With r²SCAN, we obtain for VMn3 [Immm, no. 71] a unit-cell volume (Z = 2) of 113.8 Å³. With PBEsol+D3(BJ), we obtain for SbBr3 [C2/m, no. 12] a volume of the unit cell of 499.0 Å³, a number of formula units Z of 4 and a volume per atom of 31.19 Å³. Calculations on MgHf3Mo [P3] with r²SCAN yield a unit cell volume of 1570 Å³ and a number of formula units Z of 15. Calculations on C11H9CeN2O7 [P-1] with r2SCAN+rVV10 yield a unit cell volume (60 atoms) of 630.6 Å³. With r²SCAN, we obtain for NiCu4Zn4 [I4/mmm] a cell volume (Z = 2) of 218.7 Å³. Calculations on GdTiO3 [P6_3/mmc, no. 194] with MACE-MPA-0 (machine-learned potential) yield a cell volume V of 131.8 Å³, a number of formula units Z of 2 and a volume per atom of 13.18 Å³. Calculations on Pr2GeBr2 [P-3m1, no. 164] with rev-vdW-DF2 yield a cell volume V of 156.7 Å³ and a number of formula units Z of 1. Calculations on Ta3Ge [P42/n] with r²SCAN yield a unit cell volume (32 atoms) of 552.0 Å³. With r²SCAN, we obtain for Ba3YN3 [Pnma, no. 62] a volume of the conventional unit cell of 642.9 Å³ and a number of atoms in the cell of 28. With r2SCAN+U, we obtain for Cu4CrF15 [C2/c, no. 15] a conventional cell volume (80 atoms) of 883.2 Å³. With PBEsol, we obtain for Mg5PdSn [P4/mmm, no. 123] a volume of the unit cell of 146.8 Å³ and a number of atoms in the cell of 7. Calculations on In3GaN4 [Pm] with PBE yield a unit cell volume (16 atoms) of 238.9 Å³ and a volume per atom of 14.93 Å³. With optB88-vdW, we obtain for Sn3S2Se [Immm, no. 71] a volume of the conventional unit cell (12 atoms) of 320.6 Å³. Calculations on Ga3AsSb2 [I-4m2, no. 119] with r²SCAN yield a cell volume V (Z = 2) of 320.9 Å³. Calculations on BaCa3Zr4O12 [P-42m, no. 111] with SevenNet-l3i5+D3(BJ) (machine-learned potential) yield a cell volume V of 276.0 Å³ and a number of formula units Z of 1. With HSE06, we obtain for Cu2Al2Te3Se [C2] a conventional cell volume of 418.4 Å³ and a number of formula units Z of 2. With MACE-MPA-0 (machine-learned potential), we obtain for ScAgIn2 [Fm-3m, no. 225] a conventional cell volume (Z = 4) of 344.8 Å³ and a volume per atom of 21.55 Å³. With LDA, we obtain for AgCuSe [P6_3/mmc, no. 194] a volume of the unit cell (6 atoms) of 98.13 Å³. With HSE06, we obtain for BeZn4S2Se3 [R3m, no. 160] a cell volume (hexagonal axes) of 621.4 Å³, a number of formula units Z of 3 and a volume per atom of 20.71 Å³. With r2SCAN+rVV10, we obtain for SnSb2I2 [P-3m1, no. 164] a volume of the conventional unit cell of 190.1 Å³ and a number of formula units Z of 1. With r2SCAN+rVV10, we obtain for Ag4NiZn3 [P4/mmm] a unit-cell volume of 118.2 Å³ and a number of atoms in the cell of 8. With r²SCAN, we obtain for ZrSnPtTe6 [Cm] a volume of the conventional unit cell (Z = 2) of 570.0 Å³. With r²SCAN, we obtain for WMoN2 [Pmma, no. 51] (remark: doubtful: the cells may differ in a second way, such as a distortion that only some of them made, so their differences needn't come from the stated change) a unit cell volume of 80.07 Å³, a number of formula units Z of 2 and a volume per atom of 10.01 Å³. Calculations on Mg3Hg4Cd8SnS16 [P-4m2, no. 115] with HSEsol yield a cell volume (32 atoms) of 790.7 Å³.